Simulation summary

HfTi2Ni4As4 in Pm by r2SCAN meta-GGA → electrons per atom (filled shells, As 4s) 1.6, band centre from the Fermi level (filled shells, As 4s) -12.36 eV, electrons per atom (filled shells, As 4p) 3.9, band centre from the Fermi level (filled shells, As 4p) -4.57 eV
Ba2HfO6Rh in #225 by r2SCAN meta-GGA → electrons per atom (filled shells, O 2p) 5.1, band centre from the Fermi level (filled shells, O 2p) -3.08 eV
CLa2Si in #1 by r2SCAN meta-GGA → electrons per atom (filled shells, C 2p) 3.0, band centre from the Fermi level (filled shells, C 2p) -4.42 eV
Ba6FS5 in #12 by r2SCAN+rVV10 → electrons per atom (filled shells, Ba 5p) 6.0, band centre from the Fermi level (filled shells, Ba 5p) -14.51 eV, electrons per atom (filled shells, S 3p) 5.3, band centre from the Fermi level (filled shells, S 3p) -3.78 eV, electrons per atom (filled shells, F 2p) 5.8, band centre from the Fermi level (filled shells, F 2p) -6.81 eV
Na3PuSb2Te6 in #12 by r2SCAN+rVV10 → electrons per atom (filled shells, Pu 6d) 2.1, electrons per atom (filled shells, Pu 5f) 5.4, band centre from the valence band top (filled shells, Pu 5f) -0.74 eV, electrons per atom (filled shells, Sb 5s) 2.0, band centre from the valence band top (filled shells, Sb 5s) -8.46 eV, electrons per atom (filled shells, Sb 5p) 2.6
Ge2Pd4Si2Zr3 in #71 by r2SCAN meta-GGA → electrons per atom (filled shells, Ge 4p) 3.0, band centre from the Fermi level (filled shells, Ge 4p) -3.56 eV, electrons per atom (filled shells, Si 3p) 3.0, band centre from the Fermi level (filled shells, Si 3p) -4.06 eV
Co5Sc12Te in #71 by r2SCAN meta-GGA → electrons per atom (filled shells, Te 5p) 4.6, band centre from the Fermi level (filled shells, Te 5p) -4.78 eV
C14H12O8SZn in #13 by r2SCAN+rVV10 → electrons per atom (filled shells, O 2p) 4.9, band centre from the valence band top (filled shells, O 2p) -3.18 eV, electrons per atom (filled shells, S 3p) 1.8, band centre from the valence band top (filled shells, S 3p) -6.62 eV